- Zn3Rh2Hf3 (No. 189): r2SCAN meta-GGA Hf-site Vzz 22.6 ×10²¹ V/m², hafnium electric field gradient (EFG) asymmetry parameter 0.38, absolute value of eQV_zz/h at the hafnium nucleus 1839 MHz, highest-frequency Hf NQR line 388 MHz, Rh-site Vzz 9.73 ×10²¹ V/m², rhodium electric field gradient (EFG) asymmetry parameter 0.00
- SnPbSSe (No. 160), external pressure of 0.5 GPa: PET-OMAD-S (machine-learned potential) (remark: without LO-TO splitting) maximum zone-center phonon frequency (no LO-TO splitting) 216 1/cm